{"formula": "DyCoC", "sg": "P42/mmc", "case": "(101) surface, ending in half a plane of Co over Dy", "xc": "r2SCAN meta-GGA", "surface energy [J/m2]": 1.88}
{"formula": "Li2Mn2GaTe5(20-1)", "sg": "Cc", "xc": "r2SCAN meta-GGA", "surface energy [J/m2]": 0.25}
{"formula": "LuCuAs2", "sg": "P4/nmm", "case": "(100) surface, ending in LuCuAs2 over LuCuAs2", "xc": "r2SCAN meta-GGA", "surface energy [J/m2]": 1.25}
{"formula": "YScN2(10-17)", "sg": "R-3m", "case": "a half layer of Y termination above N", "xc": "r2SCAN meta-GGA", "surface energy [J/m2]": 1.78}
{"formula": "KNi2Ga9(0001)", "sg": "P-62m", "case": "spin polarization neglected", "xc": "r2SCAN meta-GGA", "surface energy [J/m2]": 0.76}
{"formula": "Ag2Zr(SeO3)2F2(010)", "sg": "Cmce", "case": "AgO termination above Se", "xc": "r2SCAN meta-GGA", "surface energy [J/m2]": 0.31}
{"formula": "TiNb3O6(21-31)", "sg": "R-3", "xc": "r2SCAN+U", "surface energy [J/m2]": 1.16}
{"formula": "rocksalt LaTe(110)", "sg": "Fm-3m", "case": "a half layer of LaTe termination above LaTe", "xc": "r2SCAN+rVV10", "surface energy [J/m2]": 0.83}
{"formula": "Hf3NbCN2", "sg": "Imm2", "case": "(010) surface, 9.0 Å film", "xc": "GGA-PBEsol", "surface energy [J/m2]": 1.70}
{"formula": "Hg2GeSiP4(101)", "sg": "I-4", "xc": "r2SCAN meta-GGA", "remark": "may be polar", "surface energy [J/m2]": 0.71}
{"formula": "LiAg3(101)", "sg": "I4/mmm", "xc": "r2SCAN meta-GGA", "surface energy [J/m2]": 0.92}
{"formula": "Sr3LaRhO6(10-11)", "sg": "R-3c", "case": "a half layer of Rh termination above O", "xc": "r2SCAN meta-GGA", "surface energy [J/m2]": 1.33}
{"formula": "TaW7", "sg": "Im-3m", "case": "(110) surface", "xc": "r2SCAN meta-GGA", "surface energy [J/m2]": 3.47}
{"formula": "Ca2Sn3O8", "sg": "C2/m", "case": "(100) surface, ending in Ca over 4 O", "xc": "r2SCAN meta-GGA", "surface energy [J/m2]": 0.85}
{"formula": "CdSiSb2", "sg": "I-42d", "case": "(114) surface", "xc": "r2SCAN+rVV10", "remark": "may be polar", "surface energy [J/m2]": 0.71}
{"formula": "TmGeO", "sg": "P-3m1", "case": "(10-11) surface", "xc": "r2SCAN meta-GGA", "surface energy [J/m2]": 1.05}